BiIn$_2$Y$_5$ (I4/mcm)
functional: r2SCAN
calculated VBM–CBM gap: 0.00 eV

SnZrCa$_2$N$_4$ (P2/m)
functional: r2SCAN
rigidity modulus: 112 GPa
E: 273 GPa
ν: 0.22
calculated density: 5.43 g/cm^3
inverse volume compressibility: 162 GPa
elastic anisotropy (universal index): 0.10

Pd2ZrTe3 (P21/m)
functional: r²SCAN+rVV10
principal EFG component V$_{zz}$ at the Zr site: -2.52 ×10²¹ V/m²
(V$_{xx}$ − V$_{yy}$)/V$_{zz}$ at the Zr site: 0.98
size of the Zr NMR quadrupolar coupling C$_Q$: 10.7 MHz
highest Zr NQR frequency: 2.85 MHz

TiWO5 (P21/c)
functional: r2SCAN
B$_0$: 129 GPa

ZnYPO (P4/nmm)
functional: r2SCAN
principal EFG component V$_{zz}$ at the P site: -0.29 ×10²¹ V/m²
(V$_{xx}$ − V$_{yy}$)/V$_{zz}$ at the P site: 0.00
principal EFG component V$_{zz}$ at the O site: 0.90 ×10²¹ V/m²
(V$_{xx}$ − V$_{yy}$)/V$_{zz}$ at the O site: 0.00
size of the O NMR quadrupolar coupling C$_Q$: 0.559 MHz
highest O NQR frequency: 0.168 MHz

RhGeTe3 (R-3), Te vacancy, in the growth that favours it most
functional: r²SCAN+rVV10 with HSE06 band edges
defect formation enthalpy with the Fermi energy at midgap: 1.97 eV

ZrZnBa$_2$S$_5$ (Pca2$_1$), non-spin-polarized
functional: r2SCAN
calculated density: 4.15 g/cm^3
cohesive energy (E$_{coh}$): 4.81 eV/atom

La4N2Se3 (C2/c), C on N's site
functional: HSE06
triple donor level (3+/2+) above E$_v$: 1.58 eV
triple donor level (3+/2+) below E$_c$: 0.81 eV

K$_3$I$_2$Br (Immm)
functional: r²SCAN with spin–orbit coupling
magnitude of the valence-band spin splitting: 0.00 meV
valence-band spin-splitting strength α$_v$: 0.00 eV Å
spin-splitting energy ΔE (CB): 0.00 meV
spin-splitting strength α in the conduction band: 0.00 eV Å

Cr$_4$Sc$_2$Ge$_3$C$_3$ (C2/c)
functional: r2SCAN
average volume of scandium atoms by Bader partitioning: 10.0 Å^3
average volume of chromium atoms by Bader partitioning: 9.7 Å^3
average volume of germanium atoms by Bader partitioning: 20.1 Å^3
average volume of carbon atoms by Bader partitioning: 11.7 Å^3

GaF (Imma)
functional: PET-OMAD-S+D3(BJ) (machine-learned potential)
volume: 16.6 Å³/atom

NiTi$_2$F$_9$ (P$\bar{3}$m1)
functional: PBEsol
C$_{44}$: 10.98 GPa
max. atomic spin moment m$_s$: 1.455 μB
Hill-averaged Poisson ratio: 0.411
v$_L$ (polycrystal): 5.939 km s⁻¹
transverse elastic wave velocity in the polycrystal: 2.307 km s⁻¹
Debye characteristic temperature from elastic data: 319.1 K

ZnAuCuPt (Pmmm)
functional: r2SCAN
rigidity modulus: 64.5 GPa
E: 173 GPa
ν: 0.34
calculated density: 15.1 g/cm^3
inverse volume compressibility: 179 GPa
elastic anisotropy (universal index): 0.51

NiCuSbS$_3$ (P2$_1$2$_1$2$_1$), mobile holes (h⁺)
functional: r²SCAN with spin–orbit coupling
remark: The undoped crystal's own electrons and holes change the coefficient by 10 μV/K or more up to 10¹⁹ per cm³ at 600 K and up to 10²⁰ at 900 K, and the second set's often at heavier doping and lower temperature too. Those values hang on the gap, and on giving electrons and holes the same relaxation time. r2SCAN usually makes a gap too narrow
Seebeck coefficient S at T = 900 K and doping concentration 1e+19 cm⁻³: 84 μV K⁻¹
Seebeck coefficient S at T = 900 K and doping concentration 1e+20 cm⁻³: 296 μV K⁻¹
Seebeck coefficient S at T = 900 K and doping concentration 1e+21 cm⁻³: 170 μV K⁻¹

FeSi-type RuSi (P2$_1$3), substitutional Pt on the Si site, substituted fraction x = 1/16
functional: HSEsol
calculated HOMO-LUMO gap: 0.187 eV

Zn$_2$Sr$_3$O$_5$ (Immm)
functional: PBEsol
arithmetic mean of the Voigt and Reuss shear moduli: 52.36 GPa
E$_{Hill}$: 134.6 GPa
largest normal-mode wavenumber at the simulation cell's Brillouin-zone center: 517.2 1/cm
Hill-averaged Poisson ratio: 0.285
v$_L$ (polycrystal): 5.613 km s⁻¹
transverse elastic wave velocity in the polycrystal: 3.078 km s⁻¹

Ge$_6$Se$_5$Te (C2/m), P = 8 GPa
functional: HSE06
calculated VBM–CBM gap: 0.00 eV

ZnCuPt$_2$Hf$_2$ (Ibam)
functional: r2SCAN
electron occupation of the 3d subshell per zinc atom: 10
occupied Zn 3d band centre relative to E$_F$: -7.55 eV

ordered ZnS$_{0.25}$Se$_{0.25}$Te$_{0.5}$ (Cm), +1.5% [010] uniaxial strain
functional: PBEsol
elastic strain energy: 1.204 meV/atom
longitudinal stress in uniaxial tension (+) or compression (−): 1.053 GPa

AuNiF (Cmc2$_1$)
functional: r2SCAN
d$_{NN}$(Ni–F): 2.02 Å
d$_{NN}$(Ni–Au): 2.63 Å

InYGe$_2$O$_7$ (C2), +2% (001) biaxial strain, out-of-plane dimension fixed
functional: r²SCAN+rVV10+SOC
elastic strain energy: 10.11 meV/atom
average in-plane stress (tensile positive): 5.884 GPa

P4/mbm Mo3B2(110) on P3121 GaPO4(0001)
functional: r²SCAN+rVV10
d$_{min}$ (film–substrate): 2.11 Å
interfacial dipole energy: -0.466 eV

WTmO$_4$Cl (P$\bar{1}$)
functional: r2SCAN
E$_{form}$: -2.86 eV/atom

Cu$_2$ZnGeTe$_4$(001) (I$\bar{4}$) on top of ZnRh$_2$O$_4$(100) (Fd$\bar{3}$m)
functional: r²SCAN+rVV10
work of separation: 2.13 J m⁻²
d$_{min}$ (film–substrate): 1.75 Å

pyrite-type RhO$_2$
functional: r2SCAN
B$_0$: 286 GPa

Cu$_3$AsS$_4$ (I$\bar{4}$2m), +1% [100] uniaxial strain
functional: MACE-MPA-0 (machine-learned potential)
elastic strain energy: 0.233 meV/atom
longitudinal stress in uniaxial tension (+) or compression (−): 0.409 GPa

Zr3GeO8 (I-42m), +2% biaxial strain in the (110) plane
functional: r²SCAN+D3(BJ)-ATM
average high-frequency dielectric constant: 4.783
long-wavelength index of refraction (isotropic average): 2.187

GeCl$_2$ (C2/c)
functional: r²SCAN+rVV10
energy above the hull (EAH): 46 meV/atom
cohesive energy (E$_{coh}$): 3.14 eV/atom
calculated density: 3.02 g/cm^3

Zr$_2$ZnAg$_2$F$_{14}$ (C2/m)
functional: r²SCAN shifted to the HSE06 gap
static refractive index n(0): 1.70
high-frequency dielectric constant: 2.87
RI at 589 nm: 1.80
optical birefringence (λ → ∞): 0.401
birefringence at a wavelength of 589 nm: 0.589
Abbe number: 6.4

CoS$_2$(100) (Pa$\bar{3}$) on top of MgAs$_4$(101) (P4$_1$2$_1$2)
functional: r²SCAN+rVV10
remark: this method failed a lab check: work of separation
work of separation: 0.52 J m⁻²

PtCa$_2$N$_2$ (I4/mmm)
functional: r2SCAN
volume: 16.1 Å³/atom

K(H3PO4)(H2PO4) (P21/c)
functional: r²SCAN shifted to the HSE06 gap
threshold energy for direct absorption of 1 per micrometer: 8.60 eV
calculated absorption onset energy minus bandgap: 1.07 eV
threshold energy for direct absorption of 10 per micrometer: 9.35 eV
absorption coefficient at 589 nm from direct transitions: 0.00 per μm
theoretical maximum power conversion efficiency of a 0.5 μm thick solar cell from direct absorption: 0.0 %